Simulation summary

Compound	Symmetry	Theory	Remark	Result
Sc3Hf2B4C2H2	R-3m	r²SCAN	-	total magnetic moment 0.00 μB per formula unit
Ru5Cu3	Im-3m	PBEsol	another spin order may be lower	magnetic moment 3.03 μB per formula unit
V4ZnSi7	C2/c	r²SCAN	-	magnetic moment per formula unit 0.00 μB
Sc2Re2C3	C2/m	r²SCAN+rVV10	-	net moment 0.00 μB/formula unit
Ba3Ru2O7	Cmmm	r²SCAN+rVV10	-	net moment per formula unit 4.20 μB
ScBeSi2	I4/mmm	PBEsol	-	magnetic moment 0.00 μB/formula unit
vacancy-ordered double perovskite caesium hafnium chloride	-	r²SCAN+rVV10	-	total magnetic moment per formula unit 0.00 Bohr magnetons
Heusler Co2MnGa	Fm-3m	PBEsol	-	magnetic moment 4.08 μB/formula unit
Sr20Ge11	Amm2	r²SCAN	the magnetic order is undecided	net magnetic moment 1.81 μB/formula unit
Li6ScGaN4	I213	r²SCAN	-	total magnetic moment 0.00 μB per formula unit
RbMnV2O7	P2/c	PBE+U	another spin order may be lower	net magnetic moment 4.00 μB/formula unit
TlBiW2O8	C2/c	r²SCAN+rVV10	-	magnetic moment 0.00 μB/formula unit
Co2Au2Se5	P2/m	r²SCAN+rVV10	the magnetic order is undecided	magnetic moment 0.40 μB/formula unit
ZnAlON	Pmm2	r²SCAN	-	net moment per formula unit 0.00 μB
Na2TcO3	C2/m	r²SCAN	-	net moment per formula unit 0.00 μB
VFe	R-3m	rSCAN	doubtful; another spin order may be lower	total spin moment 0.79 μB per formula unit
EuS2	P21/c	PBEsol	-	total spin moment 6.19 μB/formula unit
NaVO2	C2/m	PBE+U	other calculations of this phase find no net moment	magnetic moment 2.0 μB per formula unit
stetindite (cerium(IV) orthosilicate)	-	r²SCAN+rVV10	-	net moment per formula unit 0.00 μB
MgLa2VO6	R-3	r²SCAN	-	net magnetic moment 1.0 μB per formula unit
Ti2GeO6	I41/amd	HSE06	-	total magnetic moment 0.00 μB per formula unit
Cs4Sn2S5	Cm	r²SCAN	-	magnetic moment 0.00 μB/formula unit
MoFeNi	P21/m	PBE	-	net magnetic moment 0.00 μB/formula unit
WVS3Se	P3m1	LDA	-	total magnetic moment 0.00 μB per formula unit